First-principles data

Formula & Space group & Method & Result \\
\hline
Hf3Zn3N & Fd-3m & GGA-PBEsol & unit cell volume 1671 Å³; number of formula units Z 16; volume per atom 14.92 Å³ \\
beryllonite (NaBePO₄) & - & r²SCAN+D4 & unit cell volume 884.5 Å³; number of atoms in the cell 84; volume per atom 10.53 Å³ \\
Sc₂SeS & P6₃/mmc & r2SCAN meta-GGA & unit cell volume 151.3 Å³; number of formula units Z 2; volume per atom 18.91 Å³ \\
MnFeGe₂ & Pmn2₁ & r2SCAN meta-GGA & unit cell volume 115.6 Å³; number of formula units Z 2 \\
YGa₂N₃ & Immm & GGA-PBE & unit cell volume 139.2 Å³; number of formula units Z 2 \\
BeTe & F-43m & r²SCAN+rVV10 & unit cell volume (8 atoms) 179.3 Å³ \\
Sr2ZrHfO6 & Fm-3m & r2SCAN meta-GGA & unit cell volume 562.8 Å³; number of formula units Z 4 \\
CaAu2Si2 & I4/mmm & PET-OMat-S (machine-learned potential) & unit cell volume (Z = 2) 193.7 Å³ \\
wurtzite ZnTe & P63mc & WC & unit cell volume 111.1 Å³; number of formula units Z 2; volume per atom 27.78 Å³ \\
Ga₇AlN₈ & Cm & GFN1-xTB (tight binding) & unit cell volume (32 atoms) 411.9 Å³ \\
Ta₂Co₂SiGe & Pm & HISS & unit cell volume 83.53 Å³; number of atoms in the cell 6 \\
MgCd₂ZnS₄ & R3m & GGA-PBEsol & unit cell volume (hexagonal axes) 545.8 Å³; number of atoms in the cell 24 \\